r2SCAN+rVV10 gives a LaCd(111) [Pm-3m]/PtCoO2(0001) [R-3m] stack a work of separation W_sep of 4.79 J/m², a minimum interfacial distance of 2.69 Å and a contact potential Vc of -2.73 eV.

r2SCAN+rVV10 gives a MnF2(110) [P42/mnm]/SrCN2(01-12) [R-3m] stack a work of separation W_sep of 0.895 J/m², a minimum interfacial distance of 2.14 Å and an interface dipole potential of 1.23 eV.

r2SCAN+rVV10 gives an Au(100) [Fm-3m]/LaOCl(001) [P4/nmm] stack (remark: this method failed a lab check: work of separation) a work of separation W_sep of 0.445 J/m².

r2SCAN+rVV10 gives bilayer ZrSeS (remark: this method failed a lab check: work of separation) an ideal work of separation of 0.278 J/m².

r2SCAN+rVV10 predicts that Pm-3m Ca3SnO(110) on Pm-3m CsCl(110) has a work of separation W_sep of 0.364 J/m², a minimum interfacial distance of 2.82 Å and an interface dipole potential of 1.24 eV.

r2SCAN+rVV10 gives a LaCuOS(101) [P4/nmm]/Te(10-10) [P3121] stack a work of separation W_sep of 0.47 J/m², a minimum interfacial distance of 2.70 Å and an interface dipole potential of -1.37 eV.

r2SCAN+rVV10 predicts that an AlF3(11-20) [R-3c]/CdSnAs2(110) [I-42d] stack has a work of separation W_sep of 0.508 J/m², a minimum interfacial distance of 2.13 Å and an interface dipole potential of 2.03 eV.

r2SCAN+rVV10 predicts that an Al(100) [Fm-3m]/YSe(100) [Fm-3m] stack has a work of separation W_sep of 1.65 J/m², a minimum interfacial distance of 3.22 Å and a contact potential Vc of 1.79 eV.

r2SCAN+rVV10 gives P4/mbm V3B2(100) on P63/mmc ScTe(10-11) a work of separation W_sep of 2.90 J/m², a minimum interfacial distance of 2.35 Å and a contact potential Vc of 0.0921 eV.

r2SCAN+rVV10 predicts that an AlWO4(20-1) [C2/m]/WSe2(0001) [P63/mmc] stack has a work of separation W_sep of 0.327 J/m² and a minimum interfacial distance of 2.98 Å.

r2SCAN+rVV10 gives C2/m TaAs2(10-1) on Pnma SrCaSn(001) (remark: this method failed a lab check: work of separation) a work of separation W_sep of 1.55 J/m².

r2SCAN+rVV10 gives a Mo(100) [Im-3m]/RuO2(110) [P42/mnm] stack a work of separation W_sep of 5.21 J/m², a minimum interfacial distance of 2.02 Å and a contact potential Vc of -1.59 eV.

r2SCAN+rVV10 gives a Bi4Ge3O12(110) [I-43d]/Bi4Si3O12(110) [I-43d] stack a work of separation W_sep of 1.23 J/m², a minimum interfacial distance of 2.17 Å and an interface dipole potential of 0.07 eV.

r2SCAN+rVV10 predicts that Pnma IrSi(101) on P6/mmm BaAg5(10-10) has a work of separation W_sep of 1.92 J/m², a minimum interfacial distance of 2.52 Å and a contact potential Vc of 2.42 eV.

r2SCAN+rVV10 predicts that a ScAlN2(010) [Pmc21] [wurtzite (10-10)]/KLaO2(10-14) [R-3m] stack has a work of separation W_sep of 1.20 J/m², a minimum interfacial distance of 2.14 Å and an interface dipole potential of 1.55 eV.

r2SCAN+rVV10 gives an Al(100) [Fm-3m]/MgGeAs2(110) [I-42d] stack (remark: this method failed a lab check: work of separation) a work of separation W_sep of 1.11 J/m².

r2SCAN+rVV10 predicts that a TmMg(100) [Pm-3m]/ZrO2(001) [P42/nmc] stack (remark: this method failed a lab check: work of separation) has a work of separation W_sep of 3.14 J/m².

r2SCAN+rVV10 predicts that P-31c Ti3O(10-10) on F-43m ZnS(110) (remark: this method failed a lab check: work of separation) has a work of separation W_sep of 2.29 J/m².

r2SCAN+rVV10 gives a NaCl(100) [Fm-3m]/BaSiO3(001) [P212121] stack a work of separation W_sep of 0.385 J/m², a minimum interfacial distance of 2.30 Å and an interface dipole potential of 0.483 eV.

r2SCAN+rVV10 gives a SrZnF4(112) [I41/a]/PbCl2(001) [Pnma] stack a work of separation W_sep of 0.55 J/m², a minimum interfacial distance of 2.48 Å and an interface dipole potential of 0.11 eV.

r2SCAN+rVV10 gives P63/mmc MoTe2(0001) on F-43m BeS(111)B a work of separation W_sep of 0.33 J/m², a minimum interfacial distance of 3.05 Å and an interface dipole potential of -1.09 eV.

r2SCAN+rVV10 predicts that a CdGeAs2(100) [I-42d]/TmOI(001) [P4/nmm] stack has a work of separation W_sep of 0.204 J/m², a minimum interfacial distance of 3.44 Å and an interface dipole potential of 0.0780 eV.

r2SCAN+rVV10 predicts that a NaF(100) [Fm-3m]/Ca4P2O(001) [I4/mmm] stack has a work of separation W_sep of 0.599 J/m², a minimum interfacial distance of 2.32 Å and an interface dipole potential of -1.33 eV.

r2SCAN+rVV10 gives a TiO2(100) [P42/mnm]/La2SiO5(010) [P21/c] stack a work of separation W_sep of 0.88 J/m², a minimum interfacial distance of 1.81 Å and an interface dipole potential of 1.21 eV.